DFT results

| formula | symmetry | method | result |
|---|---|---|---|
| Mg3Al2Si3O12 | Ia-3d | DFT-r2SCAN | unit-cell volume (160 atoms) 1496 Å³; volume per atom 9.350 Å³ |
| Au6Sn5 | C2/m | MACE-MPA-0 (machine-learned potential) | cell volume 504.2 Å³; number of atoms in the cell 22 |
| ZrTi3N2 | Amm2 | r2SCAN+D3(BJ) | unit-cell volume 156.6 Å³; number of atoms in the cell 12 |
| BN | Fm-3m | DFT-r2SCAN | cell volume V (8 atoms) 42.57 Å³ |
| GaAlSe3 | Cm | DFT-PBEsol | unit cell volume 441.4 Å³; number of formula units Z 4 |
| Y5Cu2Te2 | Cmce | r2SCAN+rVV10 | unit-cell volume (Z = 4) 928.8 Å³; volume per atom 25.80 Å³ |
| ScAlSi2O7 | C2 | DFT-PBEsol | unit-cell volume (Z = 2) 230.5 Å³; volume per atom 10.48 Å³ |
| KYHf2Te2O12 | P-3 | DFT-r2SCAN | unit-cell volume (18 atoms) 264.6 Å³ |
| D019 Fe3Ge | P63/mmc | MACE-MPA-0 (machine-learned potential) | volume of the conventional unit cell (8 atoms) 96.68 Å³; volume per atom 12.09 Å³ |
| Ba2LuVO6 | Fm-3m | DFT (LDA) | unit cell volume 526.6 Å³; number of formula units Z 4; volume per atom 13.16 Å³ |
| Na3Te2I | P6_3/mmc | r2SCAN+rVV10 | volume of the conventional unit cell 388.3 Å³; number of atoms in the cell 12 |
| Ho3PbN | Pm-3m | DFT-r2SCAN | unit cell volume (5 atoms) 108.6 Å³ |